ZrAu5 (space group P-62m)
functional: DFT (r2SCAN)
remark: metallic, and in good metals electrons carry most of the heat
K/μ: 4.36
vl: 3.46 km/s
transverse acoustic velocity: 1.45 km/s
Debye velocity: 1.64 km/s
Debye temperature: 186 K
minimum lattice thermal conductivity κ_min: 0.51 W/mK